Simulation summary

crystal, symmetry, functional, result
Sr2CuAu4Sn3, "P-4m2, tetragonal", r²SCAN, density 9.62 g/cm³
Sn(BF4)I, C2/m, r2SCAN+rVV10, VB1–VB2 splitting 0.29 eV